Computed values

1. Sr₈RuIr₃O₁₆ in I-4: DFT (r2SCAN) D(E_F) 0.042 per eV per atom
2. TaSn₂ in I4/mcm: DFT (r2SCAN) D(E_F) 0.59 per eV per atom
3. Sc₅P₄Se in I4/m: DFT (r2SCAN) D(E_F) 0.20 per eV per atom
4. Rb2GaTe3O12 in R-3m: DFT (r2SCAN) D(E_F) 0.33 per eV per atom
5. Mg₅AuGa₄ in P4/mmm: DFT (r2SCAN) D(E_F) 0.32 per eV per atom
6. Sc₃MgO in Cm: DFT (r2SCAN) D(E_F) 0.67 per eV per atom
7. Ca2La3Sn4 in P21/c: DFT (r2SCAN) D(E_F) 0.52 per eV per atom
8. Nb₄MoFe in P4/mmm: DFT (r2SCAN) D(E_F) 0.67 per eV per atom